Q: What does r2SCAN meta-GGA give for Ba$_{2}$GeO$_{2}$S$_{2}$ (P2$_{1}$/m)?
A: The volume is 22.6 Å³ per atom.

Q: What does r2SCAN meta-GGA give for RuZr$_{4}$ (I4/m)?
A: The density is 7.46 g/cm³, the energy above competing phases is 22 meV/atom, the cohesive energy is 6.07 eV/atom and the states at Fermi level is 1.11 per eV per atom.

Task: estimate the r2SCAN with HSE06 band edges result for F on O's site in Ga3AlO6 (P-1) (site 2i at 0.23 0.33 0.39) (remark: further charges may be stable).
Answer: unpaired electrons (charge +1) 0.00 and unpaired electrons (charge 0) 1

Q: What does r2SCAN+rVV10 give for C$_{3}$H$_{6}$KO$_{7}$P (P2$_{1}$2$_{1}$2$_{1}$)?
A: The mean Bader charge (K) is 0.90 e, the mean Bader charge (H) is 0.37 e, the mean Bader charge (C) is 0.90 e, the mean Bader charge (P) is 3.86 e and the mean Bader charge (O) is -1.38 e.